First-principles data

monoclinic AlCuTeSe(11-1) in Cc was studied in r²SCAN+rVV10, where its specific surface energy equals 0.58 J/m². tetragonal CrMoTa2 in P4/mmm was studied in r²SCAN, where its reflectance at 450 nm equals 53 %, its reflectance at 550 nm equals 52 %, its reflectance at 633 nm equals 52 % and its reflectance at 650 nm equals 53 %. Within r²SCAN+rVV10, amorphous aluminum lanthanum hafnium oxide (Al0.38La0.32Hf0.3O1.65) (remark: a learned potential made the glass) is found to have a Cahill-Pohl minimum thermal conductivity at 300 K of 0.91 W/m-K, a Cahill-Pohl lower limit to the thermal conductivity at high T of 1.0 W/m-K, a longitudinal acoustic (LA) sound velocity v_LA of 5.10 km/s and a S-wave velocity of 2.59 km/s. rhombohedral PbSb2Te4 in R-3m was studied in vdW-DF-cx, where its crystallographic density D_x equals 7.04 g cm⁻³ and its energy relative to competing phases equals 6 meV atom⁻¹. Mg4B6O12Se in I-43m (at 300 K) was studied in r²SCAN, where its third-order anharmonic force in classically sampled thermal configurations as a percent of the harmonic force equals 12, its percentage share of four-phonon interactions in the scattering of heat-conducting phonons equals 4 and its percentage of lattice thermal conductivity from wave-like tunnelling equals 4. Within r²SCAN+rVV10, the (110) surface of Zn2P2S6 in C2/m (ending in S over Zn, S, S and P, from the bulk band edges) is found to have a surface IP of 6.10 eV. cubic Zn6Hf6N in Fd-3m was studied in r²SCAN, where its average QTAIM atomic volume of Hf equals 17.0 Å^3, its average QTAIM atomic volume of Zn equals 16.2 Å^3 and its average QTAIM atomic volume of N equals 11.9 Å^3. hexagonal AlZnTi in P-6m2 was studied in r²SCAN, where its imaginary part of the interband dielectric function at 3 eV equals 13 and its imaginary part of the interband dielectric function at 5 eV equals 20. tetragonal HgMgGe2P4 in I-4 (+2.4% uniaxial strain along [001]) was studied in HSE06, where its strong-absorption onset (α = 10 μm⁻¹) equals 2.634 eV, its R at 589 nm equals 31.92 %, its n(589 nm) equals 3.586, its optical extinction coefficient at a wavelength of 589 nm equals 0.197, its n(193 nm) equals 1.950 and its optical extinction coefficient at a wavelength of 193 nm equals 2.531. F on O's site in α-PbO in P4/nmm (in the growth that favours it most) was studied in r²SCAN+rVV10 with HSE06 band edges (remark: further charges may be stable), where its formation energy for E_F in the middle of the band gap equals -0.09 eV. The (100) surface of Mg2PN3 in Cmc21 was studied in r²SCAN, where its r²SCAN adsorption energy of NH3 equals -1.22 eV. CaZnF4 in Cmc21 was studied in r²SCAN, where its zinc 3d occupation number per atom equals 10, its band center ε_3d − E_VBM of occupied Zn states equals -2.95 eV, its fluorine 2p occupation number per atom equals 5.8 and its band center ε_2p − E_VBM of occupied F states equals -2.69 eV. α-gallium was studied in r²SCAN, where its imaginary part of the interband dielectric function at 0.5 eV equals 45, its imaginary part of the interband dielectric function at 0.75 eV equals 36, its imaginary part of the interband dielectric function at 1 eV equals 34, its imaginary part of the interband dielectric function at 1.25 eV equals 35, its imaginary part of the interband dielectric function at 1.5 eV equals 35 and its imaginary part of the interband dielectric function at 2 eV equals 33. Within PBEsol, Pt3Al in Pm-3m is found to have a lowest Γ-point phonon frequency excluding acoustic modes (imaginary reported as negative) of 103.5 cm⁻¹. orthorhombic RuMn5Ti6 in Immm was studied in r²SCAN, where its crystallographic density D_x equals 6.57 g cm⁻³. Within r²SCAN, Sr2GaSn in P21/m is found to have an average QTAIM atomic volume of Sr of 22.9 Å^3, an average QTAIM atomic volume of Ga of 39.0 Å^3 and an average QTAIM atomic volume of Sn of 47.2 Å^3.